DFT results

* GaSc3AlN5 [R3m]: PBE conventional cell volume (hexagonal axes) 317.0 Å³, number of formula units Z 3, volume per atom 10.57 Å³
* RaAg3(PO4)2 [C2/m]: r2SCAN conventional cell volume (Z = 2) 390.9 Å³